DFT results

Within SevenNet-l3i5 (machine-learned potential), C1 Hf4 N3 [Amm2, #38] is found to have a unit cell volume (Z = 2) of 199.4 Å³.

pyrochlore Lu2Sn2O7 was studied in r²SCAN, where its unit cell volume equals 1097 Å³ and its number of formula units Z equals 8.

Within r²SCAN, Ge1 Si1 W1 [P4/nmm, #129] is found to have a unit cell volume of 90.00 Å³ and a number of formula units Z of 2.

Ag2 Al1 Ga1 O4 [P2/m, #10] was studied in optB86b-vdW, where its unit cell volume equals 93.06 Å³ and its number of formula units Z equals 1.

Within BEEF-vdW, In3 La2 Sn1 [Cm, #8] is found to have a unit cell volume of 353.1 Å³ and a number of atoms in the cell of 12.

As1 Sb1 Se3 [Pnma, #62] was studied in r2SCAN+rVV10, where its unit cell volume (Z = 4) equals 516.4 Å³.

Within MACE-MPA-0 (machine-learned potential), As2 Mn4 P1 Sb1 [Cm, #8] is found to have a unit cell volume of 479.1 Å³ and a number of formula units Z of 4.

K1 O3 Pd2 [R-3m, #166] was studied in MACE-MPA-0 (machine-learned potential), where its unit cell volume (hexagonal axes, Z = 6) equals 628.1 Å³.

InGa2AlAs4 [C2] was studied in PBEsol, where its unit cell volume equals 383.3 Å³ and its number of formula units Z equals 2.

Within PET-MAD-S 1.6 (machine-learned potential), Ag1 Au4 Ba2 Sb3 [P-4m2, #115] is found to have a unit cell volume of 259.4 Å³ and a number of formula units Z of 1.

LiCaGa [P-6m2] was studied in PBEsol, where its unit cell volume equals 202.1 Å³ and its number of atoms in the cell equals 9.

InAlO3 [R32] was studied in LDA, where its unit cell volume (hexagonal axes) equals 311.5 Å³ and its number of atoms in the cell equals 30.